Computed values

We ran PBE+D3(BJ) on SnSiO4 [P2] and found that its volume of the unit cell is 265.6 Å³, its number of atoms in the cell is 18 and its volume per atom is 14.76 Å³.

When K2Au [No. 191] is calculated with r2SCAN, the unit-cell volume is 99.70 Å³ and the number of formula units Z is 1.

When Cd8S5Se2Te [No. 156] is calculated with PBEsol, the cell volume is 427.5 Å³ and the number of atoms in the cell is 16.

We ran rev-vdW-DF2 on MgAl2Te4 [No. 166] and found that its unit cell volume (hexagonal axes) is 652.1 Å³, its number of formula units Z is 3 and its volume per atom is 31.05 Å³.

We ran r2SCAN on B1-molybdenum mononitride [No. 225] and found that its conventional cell volume (8 atoms) is 81.16 Å³.

When Co3Cu [No. 12] is calculated with BLYP, the volume of the unit cell is 93.08 Å³ and the number of formula units Z is 2.

We ran PBEsol on Al2TaNbO8 [P2] and found that its volume of the unit cell is 120.5 Å³ and its number of formula units Z is 1.

We ran PBE+D3(BJ) on WPI [No. 187] and found that its volume of the unit cell (Z = 2) is 117.2 Å³.

We ran r2SCAN on LiMnBr4 [No. 82] and found that its cell volume V is 374.3 Å³, its number of atoms in the cell is 12 and its volume per atom is 31.19 Å³.

When PdTe4 [No. 11] is calculated with r2SCAN+rVV10, the unit cell volume (10 atoms) is 268.9 Å³ and the volume per atom is 26.89 Å³.

When Pt4In3Ga [No. 25] is calculated with LDA, the unit cell volume (8 atoms) is 149.5 Å³ and the volume per atom is 18.69 Å³.

When Cs4NaPu3O12 [No. 229] is calculated with r2SCAN, the volume of the conventional unit cell (40 atoms) is 688.8 Å³.

We ran r2SCAN+U on Ti4O5 [No. 87] and found that its unit cell volume is 190.1 Å³ and its number of atoms in the cell is 18.

We ran PBE on B1 yttrium(III) nitride and found that its volume of the conventional unit cell (Z = 4) is 118.0 Å³.

When β-Ti3Au is calculated with revPBE, the volume of the unit cell (Z = 2) is 135.9 Å³.

We ran r2SCAN on ZrMo2O5 [No. 1] and found that its conventional cell volume (Z = 8) is 768.6 Å³.